Within PBEsol, B2PSb (P3m1) is found to have a G_VRH of 104.9 GPa, a Hill-averaged Young's modulus of 247.7 GPa, a second-order elastic constant C11 of 274.0 GPa, a second-order elastic constant C12 of 69.60 GPa, a second-order elastic constant C13 of 30.82 GPa and a second-order elastic constant C33 of 353.7 GPa.
La2Co3RuGe4 (P-4m2) was studied in PET-OMat-S (machine-learned potential), where its G_VRH equals 49.98 GPa, its Hill-averaged Young's modulus equals 129.6 GPa, its second-order elastic constant C11 equals 171.9 GPa, its second-order elastic constant C12 equals 62.17 GPa, its second-order elastic constant C13 equals 88.94 GPa and its second-order elastic constant C33 equals 130.0 GPa.
PdPt2Ni5 (Cmmm) was studied in EAM (force field), where its G_VRH equals 56.43 GPa, its Hill-averaged Young's modulus equals 154.7 GPa, its highest phonon frequency at q = 0 for the cell used in the calculation equals 272.4 cm^-1, its alloy formation enthalpy from the Cmmm parent compounds Pt3Ni5 and Pd3Ni5 equals 16.78 meV/atom, its Voigt-Reuss-Hill Poisson ratio ν_VRH equals 0.371 and its longitudinal wave velocity of the polycrystalline aggregate equals 4.507 km s⁻¹.
Within PET-MAD-S 1.6 (machine-learned potential), rhombohedral LuGaO3 (No. 155) is found to have a G_VRH of 78.62 GPa, a Hill-averaged Young's modulus of 206.6 GPa, a second-order elastic constant C11 of 317.5 GPa, a second-order elastic constant C12 of 154.6 GPa, a second-order elastic constant C13 of 119.5 GPa and a second-order elastic constant C33 of 257.6 GPa.
Within PBEsol, orthorhombic Ag2CdSnSe2Te2 (No. 42) is found to have a G_VRH of 13.24 GPa, a Hill-averaged Young's modulus of 36.40 GPa, a Voigt-Reuss-Hill Poisson ratio ν_VRH of 0.374, a longitudinal wave velocity of the polycrystalline aggregate of 3.323 km s⁻¹, a vt (polycrystal) of 1.490 km s⁻¹ and a θD^el of 161.2 K.
orthorhombic ScNb2Mo (No. 71) was studied in PET-MAD-S 1.6 (machine-learned potential), where its G_VRH equals 53.54 GPa, its Hill-averaged Young's modulus equals 140.8 GPa, its Voigt-Reuss-Hill Poisson ratio ν_VRH equals 0.315, its longitudinal wave velocity of the polycrystalline aggregate equals 5.205 km s⁻¹, its vt (polycrystal) equals 2.705 km s⁻¹ and its θD^el equals 340.6 K.
Within PET-MAD-S 1.6 (machine-learned potential), La3CdAl3Ge2 (P-62m) is found to have a G_VRH of 27.00 GPa, a Hill-averaged Young's modulus of 71.38 GPa, a second-order elastic constant C11 of 84.13 GPa, a second-order elastic constant C12 of 53.84 GPa, a second-order elastic constant C13 of 51.84 GPa and a second-order elastic constant C33 of 126.5 GPa.
trigonal Y2Pt3PdSn2 (No. 156) was studied in PET-OMAD-S (machine-learned potential), where its G_VRH equals 51.89 GPa, its Hill-averaged Young's modulus equals 137.4 GPa, its second-order elastic constant C11 equals 211.3 GPa, its second-order elastic constant C12 equals 118.3 GPa, its second-order elastic constant C13 equals 80.57 GPa and its second-order elastic constant C33 equals 196.9 GPa.